Q: What does r²SCAN+rVV10 give for TiSi<sub>2</sub>(001) (Cmcm) on top of CdTe(110)?
A: The shortest interatomic distance across the interface is 2.58 Å and the interfacial dipole energy is 0.19 eV.

Task: estimate the r²SCAN+rVV10 result for InGaAs<sub>2</sub>(001) [zincblende (100)] on top of CrN(100).
Answer: shortest interatomic distance across the interface 1.98 Å

Q: What does r²SCAN+rVV10 give for ZrB<sub>2</sub>(10-11) on top of ScPtSb(110)?
A: The shortest interatomic distance across the interface is 2.36 Å and the interfacial dipole energy is -0.01 eV.

Q: What does r²SCAN+rVV10 give for P-62m TaN(11-20) on P-6m2 WC(10-10)?
A: The shortest interatomic distance across the interface is 2.13 Å.

Task: estimate the r²SCAN+rVV10 result for TiRu(100) on top of BaTe(100).
Answer: shortest interatomic distance across the interface 2.68 Å and interfacial dipole energy 0.870 eV

Q: What does r²SCAN+rVV10 give for RuAl(110) on top of ZrOS(110)?
A: The shortest interatomic distance across the interface is 2.36 Å and the interfacial dipole energy is 0.424 eV.

Q: What does r²SCAN+rVV10 give for Cu<sub>3</sub>VS<sub>4</sub>(100) on top of KI(100)?
A: The shortest interatomic distance across the interface is 2.47 Å.

Q: What does r²SCAN+rVV10 give for Pmmn Cu3Al(001) on P63mc CdS(10-10)?
A: The shortest interatomic distance across the interface is 2.32 Å and the interfacial dipole energy is -0.0328 eV.

Q: What does r²SCAN+rVV10 give for P63/mmc Co(0001) on Fm-3m PbSe(111)?
A: The shortest interatomic distance across the interface is 2.70 Å.

Task: estimate the r²SCAN+rVV10 result for TaRu(101) on top of SiC(110) (F-43m).
Answer: shortest interatomic distance across the interface 2.06 Å and interfacial dipole energy -0.88 eV

Task: estimate the r²SCAN+rVV10 result for Ga(001) on top of MgO(100), lattice match 2.
Answer: shortest interatomic distance across the interface 2.14 Å and interfacial dipole energy 1.40 eV

Q: What does r²SCAN+rVV10 give for P4/nmm HfSiS(001) on P2/c GdTaO4(11-1)?
A: The shortest interatomic distance across the interface is 2.32 Å and the interfacial dipole energy is 0.14 eV.

Task: estimate the r²SCAN+rVV10 result for P63/mmc V2AlC(0001) on P63/mmc GaS(0001).
Answer: shortest interatomic distance across the interface 2.31 Å and interfacial dipole energy 0.0705 eV

Task: estimate the r²SCAN+rVV10 result for AlAs(100) on top of BeTe(100), lattice match 2.
Answer: shortest interatomic distance across the interface 2.25 Å

Task: estimate the r²SCAN+rVV10 result for P4/mmm TiAl(101) on I41md TaP(001).
Answer: shortest interatomic distance across the interface 2.62 Å and work function of TiAl minus that of TaP -0.143 eV

Task: estimate the r²SCAN+rVV10 result for AlB2-type YSi<sub>2</sub>(10-10) on top of MgO(100).
Answer: shortest interatomic distance across the interface 1.81 Å and interfacial dipole energy 1.41 eV

Q: What does r²SCAN+rVV10 give for P4/mmm CoPt(101) on P-3m1 CaMg2Bi2(0001)?
A: The shortest interatomic distance across the interface is 2.61 Å and the interfacial dipole energy is 1.75 eV.

Task: estimate the r²SCAN+rVV10 result for TiAl(110) on top of GaP(110).
Answer: shortest interatomic distance across the interface 2.42 Å and interfacial dipole energy -0.492 eV

Task: estimate the r²SCAN+rVV10 result for TiSb<sub>2</sub>(110) on top of monoclinic ZrO<sub>2</sub>(110).
Answer: shortest interatomic distance across the interface 1.85 Å and interfacial dipole energy 2.05 eV

Task: estimate the r²SCAN+rVV10 result for TaN(11-20) (P-62m) on top of SrHBr(001).
Answer: shortest interatomic distance across the interface 3.35 Å

Task: estimate the r²SCAN+rVV10 result for Pt<sub>5</sub>Se<sub>4</sub>(001) on top of MgF<sub>2</sub>(110).
Answer: shortest interatomic distance across the interface 2.46 Å and interfacial dipole energy 0.59 eV

Q: What does r²SCAN+rVV10 give for NiSi(111) on top of CsAuCl<sub>3</sub>(112)?
A: The shortest interatomic distance across the interface is 2.13 Å and the interfacial dipole energy is -1.14 eV.

Task: estimate the r²SCAN+rVV10 result for Fm-3m NbN(100) on Amm2 BaTiO3(100).
Answer: shortest interatomic distance across the interface 2.06 Å and interfacial dipole energy -1.16 eV

Task: estimate the r²SCAN+rVV10 result for CdGeAs<sub>2</sub>(100) on top of InP(100), lattice match 2.
Answer: shortest interatomic distance across the interface 2.33 Å